Calculations on V2Mn7O10 (space group #2) with PBE+U yield a volume of the unit cell (Z = 1) of 219.5 Å³ and a volume per atom of 11.55 Å³.
With PBEsol, we obtain for Sr2SnTiO6 (space group I4/m) a cell volume (Z = 2) of 249.4 Å³ and a volume per atom of 12.47 Å³.
Calculations on CsCl-type ZnLa with r2SCAN yield a volume of the unit cell (Z = 1) of 52.94 Å³.
With PET-OMat-S+D3(BJ) (machine-learned potential), we obtain for SnSSe (space group #8) a conventional cell volume (Z = 6) of 438.0 Å³.
With r2SCAN+rVV10, we obtain for LiCs2AsI6 (space group #225) a unit-cell volume (Z = 4) of 1566 Å³ and a volume per atom of 39.15 Å³.
Calculations on Sn3AgSbTe5 (space group #160) with r2SCAN+rVV10 yield a unit cell volume (hexagonal axes) of 909.0 Å³ and a number of formula units Z of 3.
Calculations on Si2CSn (space group #42) with PET-MAD-S 1.6 (machine-learned potential) yield a conventional cell volume of 296.4 Å³, a number of atoms in the cell of 16 and a volume per atom of 18.53 Å³.
With r2SCAN, we obtain for YB2C2 (space group #60) a unit cell volume (Z = 4) of 221.2 Å³.